First-principles data

RuPdZnGa intermetallic in F-43m | PBEsol | unit cell volume (16 atoms): 215.6 Å³
Cr2TaNbO8 (chromium tantalum niobium oxide) in Imm2 | MACE-MPA-0 (machine-learned potential) | unit-cell volume: 271.7 Å³ | number of formula units Z: 2 | volume per atom: 11.32 Å³
TiIrO4 (titanium iridium oxide) in Cmmm | MACE-MPA-0 (machine-learned potential) | cell volume (Z = 2): 133.1 Å³ | volume per atom: 11.09 Å³
ordered W0.5Mo0.5O3 in P4212 | LDA | cell volume V (16 atoms): 206.6 Å³